r2SCAN meta-GGA predicts that YNi4Si (Cmmm) has a plasma frequency of 4.42 eV, a rms Fermi velocity of 4.16 ×10⁵ m/s, a resistivity times mean free path of 11.3 ×10⁻¹⁶ Ω m², a lowest plasma frequency of 3.85 eV, a highest plasma frequency of 5.05 eV and a resistivity times mean free path along best axis of 9.63 ×10⁻¹⁶ Ω m².